crystal, symmetry, theory, remark, result
rhombohedral Ru2IrNiAl4, R-3m, PBEsol, -, "unit-cell volume (hexagonal axes, Z = 3) 309.5 Å³"
monoclinic LiBa2B5O10, P2_1/m, r²SCAN, -, unit-cell volume 419.4 Å³; number of formula units Z 2; volume per atom 11.65 Å³
orthorhombic AgCrHfS4, Imma, r²SCAN, -, unit-cell volume 570.9 Å³; number of atoms in the cell 28
monoclinic BaPbTi2O6, Cm, PBEsol, doubtful: it relaxed to a cell whose proportions differ from the given one's by over 8%, unit-cell volume (20 atoms) 251.5 Å³
tetragonal ScTi3N4, I4/mmm, r²SCAN, -, unit-cell volume 158.2 Å³; number of formula units Z 2; volume per atom 9.890 Å³
tetragonal NbGeSb, P4/nmm, r²SCAN+rVV10, -, unit-cell volume (6 atoms) 113.7 Å³
MgAg2Al2, C2/m, r²SCAN+rVV10, -, unit-cell volume (10 atoms) 172.4 Å³
monoclinic YSc4InN6, Cm, PBEsol, -, unit-cell volume 286.3 Å³; number of atoms in the cell 24; volume per atom 11.93 Å³
tetragonal LaFeGe3, I4mm, r²SCAN, -, unit-cell volume 187.3 Å³; number of formula units Z 2
rhombohedral Si5CGe4, R3m, PBEsol, -, "unit-cell volume (hexagonal axes, Z = 3) 569.3 Å³"
TiTaMo2, Fm-3m, PBEsol, -, unit-cell volume (16 atoms) 252.7 Å³; volume per atom 15.79 Å³
rhombohedral ZnAl2S4, R-3m, vdW-DF3-opt2, -, unit-cell volume (hexagonal axes) 421.9 Å³; number of atoms in the cell 21
tetragonal Fe2CoMn, P4/mmm, PBE, -, unit-cell volume 45.36 Å³; number of atoms in the cell 4
tetragonal SrCdSi3, I4mm, PBE+D3, -, unit-cell volume (Z = 2) 209.9 Å³; volume per atom 20.99 Å³
In2Al2N3As, Pmm2, optB88-vdW, -, unit-cell volume 128.2 Å³; number of formula units Z 1
BaCaAg2As2, P-3m1, r²SCAN+SOC, -, unit-cell volume (6 atoms) 149.1 Å³